Calculated properties

## FePt3Sb8 (No. 10)
r²SCAN results
iron 3d density of states at the Fermi energy per eV per iron atom: 0.41
platinum 5d density of states at the Fermi energy per eV per platinum atom: 0.070
antimony 5s density of states at the Fermi energy per eV per antimony atom: 0.020
antimony 5p density of states at the Fermi energy per eV per antimony atom: 0.19

## Bi2CuMnSe5 (Cmc21)
r2SCAN+rVV10 results
bismuth 6s density of states at the Fermi energy per eV per bismuth atom: 0.009
bismuth 6p density of states at the Fermi energy per eV per bismuth atom: 0.048
copper 3d density of states at the Fermi energy per eV per copper atom: 0.46
manganese 3d density of states at the Fermi energy per eV per manganese atom: 0.38
selenium 4p density of states at the Fermi energy per eV per selenium atom: 0.41

## Ca4Al5 (P63/mmc)
r²SCAN results
calcium 3d density of states at the Fermi energy per eV per calcium atom: 0.51
aluminum 3p density of states at the Fermi energy per eV per aluminum atom: 0.30

## TiNiAu (I4mm)
r²SCAN results
titanium 3d density of states at the Fermi energy per eV per titanium atom: 0.61
nickel 3d density of states at the Fermi energy per eV per nickel atom: 0.25
gold 5d density of states at the Fermi energy per eV per gold atom: 0.042

## Al6Cu6Hf (No. 71)
r²SCAN results
hafnium 5d density of states at the Fermi energy per eV per hafnium atom: 1.09
copper 3d density of states at the Fermi energy per eV per copper atom: 0.087
aluminum 3p density of states at the Fermi energy per eV per aluminum atom: 0.24

## Au2K6ORb2 (No. 162)
r²SCAN results
gold 5d density of states at the Fermi energy per eV per gold atom: 0.006
oxygen 2p density of states at the Fermi energy per eV per oxygen atom: 0.11

## CaIn6Mg6 (No. 71)
r²SCAN results
calcium 3d density of states at the Fermi energy per eV per calcium atom: 0.31
indium 5s density of states at the Fermi energy per eV per indium atom: 0.089
indium 5p density of states at the Fermi energy per eV per indium atom: 0.40

## Ag2MgSn (No. 123)
r²SCAN results
silver 4d density of states at the Fermi energy per eV per silver atom: 0.043
tin 5s density of states at the Fermi energy per eV per tin atom: 0.079
tin 5p density of states at the Fermi energy per eV per tin atom: 0.63

## Y2Mg2Zn15 (R-3m)
r²SCAN results
yttrium 4d density of states at the Fermi energy per eV per yttrium atom: 0.75
zinc 3d density of states at the Fermi energy per eV per zinc atom: 0.006

## Cs3PuSe6Th2 (No. 12)
r2SCAN+rVV10 results
thorium 6d density of states at the Fermi energy per eV per thorium atom: 0.87
thorium 5f density of states at the Fermi energy per eV per thorium atom: 0.24
plutonium 6d density of states at the Fermi energy per eV per plutonium atom: 0.64
plutonium 5f density of states at the Fermi energy per eV per plutonium atom: 0.67
selenium 4p density of states at the Fermi energy per eV per selenium atom: 0.059

## Cs3Mo6O38P10 (No. 2)
r2SCAN+U results
molybdenum 4d density of states at the Fermi energy per eV per molybdenum atom: 0.37
phosphorus 3p density of states at the Fermi energy per eV per phosphorus atom: 0.007
oxygen 2p density of states at the Fermi energy per eV per oxygen atom: 0.035

## Al3La9O2 (No. 164)
r²SCAN results
lanthanum 5d density of states at the Fermi energy per eV per lanthanum atom: 0.79
lanthanum 4f density of states at the Fermi energy per eV per lanthanum atom: 0.093
aluminum 3p density of states at the Fermi energy per eV per aluminum atom: 0.22
oxygen 2p density of states at the Fermi energy per eV per oxygen atom: 0.047

## La2Pd4Ga3 (Cmce)
r²SCAN results
lanthanum 5d density of states at the Fermi energy per eV per lanthanum atom: 0.87
lanthanum 4f density of states at the Fermi energy per eV per lanthanum atom: 0.099
palladium 4d density of states at the Fermi energy per eV per palladium atom: 0.32
gallium 4s density of states at the Fermi energy per eV per gallium atom: 0.076
gallium 4p density of states at the Fermi energy per eV per gallium atom: 0.61

## cubic Laves phase Ni2Y
r²SCAN results
yttrium 4d density of states at the Fermi energy per eV per yttrium atom: 0.29
nickel 3d density of states at the Fermi energy per eV per nickel atom: 0.30

## Zr4Zn2C (Fd-3m)
r²SCAN results
zirconium 4d density of states at the Fermi energy per eV per zirconium atom: 0.72
zinc 3d density of states at the Fermi energy per eV per zinc atom: 0.017
carbon 2p density of states at the Fermi energy per eV per carbon atom: 0.066

## La6InBi2Te3 (C2/m)
r2SCAN+rVV10 results
lanthanum 5d density of states at the Fermi energy per eV per lanthanum atom: 0.48
lanthanum 4f density of states at the Fermi energy per eV per lanthanum atom: 0.079
indium 5s density of states at the Fermi energy per eV per indium atom: 0.002
indium 5p density of states at the Fermi energy per eV per indium atom: 0.51
bismuth 6s density of states at the Fermi energy per eV per bismuth atom: 0.001
bismuth 6p density of states at the Fermi energy per eV per bismuth atom: 0.074

## Ba2Sn4Y3 (No. 14)
r²SCAN results
barium 5d density of states at the Fermi energy per eV per barium atom: 0.17
yttrium 4d density of states at the Fermi energy per eV per yttrium atom: 0.34
tin 5s density of states at the Fermi energy per eV per tin atom: 0.007
tin 5p density of states at the Fermi energy per eV per tin atom: 0.10

## MnNb2Ti4 (No. 12)
r²SCAN results
titanium 3d density of states at the Fermi energy per eV per titanium atom: 1.13
niobium 4d density of states at the Fermi energy per eV per niobium atom: 0.79
manganese 3d density of states at the Fermi energy per eV per manganese atom: 0.52

## Y2Co3NiP4 (P-4m2)
r²SCAN results
yttrium 4d density of states at the Fermi energy per eV per yttrium atom: 0.33
cobalt 3d density of states at the Fermi energy per eV per cobalt atom: 0.42
nickel 3d density of states at the Fermi energy per eV per nickel atom: 0.28
phosphorus 3p density of states at the Fermi energy per eV per phosphorus atom: 0.18

## HfInH (P-6m2)
r²SCAN results
hafnium 5d density of states at the Fermi energy per eV per hafnium atom: 0.60
indium 5s density of states at the Fermi energy per eV per indium atom: 0.014
indium 5p density of states at the Fermi energy per eV per indium atom: 0.15
hydrogen 1s density of states at the Fermi energy per eV per hydrogen atom: 0.004

## La2Rh4ZnGa3 (P-4m2)
r²SCAN results
lanthanum 5d density of states at the Fermi energy per eV per lanthanum atom: 0.54
lanthanum 4f density of states at the Fermi energy per eV per lanthanum atom: 0.061
rhodium 4d density of states at the Fermi energy per eV per rhodium atom: 0.34
zinc 3d density of states at the Fermi energy per eV per zinc atom: 0.010
gallium 4s density of states at the Fermi energy per eV per gallium atom: 0.056
gallium 4p density of states at the Fermi energy per eV per gallium atom: 0.41

## InPd5Y2 (No. 107)
r²SCAN results
yttrium 4d density of states at the Fermi energy per eV per yttrium atom: 0.39
palladium 4d density of states at the Fermi energy per eV per palladium atom: 0.16
indium 5s density of states at the Fermi energy per eV per indium atom: 0.21
indium 5p density of states at the Fermi energy per eV per indium atom: 0.36

## Co7Ga16Hf6 (No. 225)
r²SCAN results
hafnium 5d density of states at the Fermi energy per eV per hafnium atom: 0.81
cobalt 3d density of states at the Fermi energy per eV per cobalt atom: 1.21
gallium 4s density of states at the Fermi energy per eV per gallium atom: 0.032
gallium 4p density of states at the Fermi energy per eV per gallium atom: 0.19

## AuSnTe (No. 198)
r2SCAN+rVV10 results
gold 5d density of states at the Fermi energy per eV per gold atom: 0.17
tin 5s density of states at the Fermi energy per eV per tin atom: 0.13
tin 5p density of states at the Fermi energy per eV per tin atom: 0.19
tellurium 5s density of states at the Fermi energy per eV per tellurium atom: 0.021
tellurium 5p density of states at the Fermi energy per eV per tellurium atom: 0.49

## Hf4N2Ni (No. 63)
r²SCAN results
hafnium 5d density of states at the Fermi energy per eV per hafnium atom: 0.57
nickel 3d density of states at the Fermi energy per eV per nickel atom: 0.63
nitrogen 2p density of states at the Fermi energy per eV per nitrogen atom: 0.092

## Cu2GaNi9 (No. 123)
r²SCAN results
nickel 3d density of states at the Fermi energy per eV per nickel atom: 0.77
copper 3d density of states at the Fermi energy per eV per copper atom: 0.27
gallium 4s density of states at the Fermi energy per eV per gallium atom: 0.11
gallium 4p density of states at the Fermi energy per eV per gallium atom: 0.18

## Sr2Ag15Zn2 (R-3m)
r²SCAN results
strontium 4d density of states at the Fermi energy per eV per strontium atom: 0.48
silver 4d density of states at the Fermi energy per eV per silver atom: 0.041
zinc 3d density of states at the Fermi energy per eV per zinc atom: 0.004

## Ca2RuAgN (P4/mmm)
r²SCAN results
calcium 3d density of states at the Fermi energy per eV per calcium atom: 0.29
ruthenium 4d density of states at the Fermi energy per eV per ruthenium atom: 0.65
silver 4d density of states at the Fermi energy per eV per silver atom: 0.029
nitrogen 2p density of states at the Fermi energy per eV per nitrogen atom: 0.18

## La2P3Pt4 (No. 119)
r²SCAN results
lanthanum 5d density of states at the Fermi energy per eV per lanthanum atom: 0.46
lanthanum 4f density of states at the Fermi energy per eV per lanthanum atom: 0.067
platinum 5d density of states at the Fermi energy per eV per platinum atom: 0.13
phosphorus 3p density of states at the Fermi energy per eV per phosphorus atom: 0.14

## In2NSc6 (No. 225)
r²SCAN results
scandium 3d density of states at the Fermi energy per eV per scandium atom: 1.05
indium 5s density of states at the Fermi energy per eV per indium atom: 0.006
indium 5p density of states at the Fermi energy per eV per indium atom: 0.18
nitrogen 2p density of states at the Fermi energy per eV per nitrogen atom: 0.10

## Cu3Pt2Zn3 (No. 47)
r²SCAN results
platinum 5d density of states at the Fermi energy per eV per platinum atom: 0.25
copper 3d density of states at the Fermi energy per eV per copper atom: 0.11
zinc 3d density of states at the Fermi energy per eV per zinc atom: 0.010

## NiY2 (No. 62)
r²SCAN results
yttrium 4d density of states at the Fermi energy per eV per yttrium atom: 1.09
nickel 3d density of states at the Fermi energy per eV per nickel atom: 0.39